First-principles data

ZnGeN2(010)/P(010) | r2SCAN+rVV10 with HSE06 band edges | band offset VBM(ZnGeN2) − VBM(P) -2.34 eV | band offset CBM(ZnGeN2) − CBM(P) 0.532 eV